Cu2CdSiTeSe3 (Cm) by r²SCAN+rVV10 => total moment μ_tot 0.00 μB per formula unit
Lu2Ni2Pb (Immm) by r2SCAN => total moment μ_tot 0.00 μB per formula unit
LiMgAsO4 (Pnma) by HSE06 => total moment μ_tot 0.00 μB per formula unit
GdIn (R-3m) by HSE06 (remark: another spin order may be lower) => total moment μ_tot 7.26 μB per formula unit